First-principles data

Calculations on AgLiTe₄Y₂ (P2/m) with r²SCAN+rVV10 yield a ΔH_f of -1.27 eV/atom. With r²SCAN+rVV10, we obtain for As₂Sn₃Te₆ (R3̄m) a distance to the convex hull of 34 meV per atom, a cohesive energy of the solid of 3.00 eV/atom, a density of 6.44 g/cm^3 and a formation energy with SOC of -0.120 eV/atom. Calculations on Ge₃La₃Si (Imm2) with r²SCAN yield a single-crystal elastic constant C11 of 130 GPa, a single-crystal elastic constant C12 of 62.7 GPa, a single-crystal elastic constant C13 of 22.3 GPa, a single-crystal elastic constant C22 of 124 GPa, a single-crystal elastic constant C23 of 39.1 GPa and a single-crystal elastic constant C33 of 153 GPa. With r²SCAN+rVV10, we obtain for I41/amd YSi2(001) on C2/m As2Te3(100) (remark: this method failed a lab check: work of separation) a work of separation W_sep of 0.45 J m-2. With r²SCAN, we obtain for AlBaSn (P6̄m2) a calculated energy gap including spin-orbit interaction of 0.00 eV. With r²SCAN, we obtain for ScRhPdBi (F-43m) an ε″ (interband, 3 eV) of 12 and an ε″ (interband, 5 eV) of 8.1. Calculations on Li₂O₄Os (P1̄) with r²SCAN yield a calculated smallest direct band-gap energy E_g,dir of 0.75 eV and a calculated energy gap including spin-orbit interaction of 0.65 eV. With r²SCAN, we obtain for La6CO2N3 (C2/m) a single-crystal elastic constant C44 of 69.3 GPa, a single-crystal elastic constant C55 of 69.5 GPa, a single-crystal elastic constant C66 of 65.0 GPa, a single-crystal elastic constant C15 of -4.8 GPa, a single-crystal elastic constant C25 of 5.1 GPa and a single-crystal elastic constant C35 of 0.1 GPa.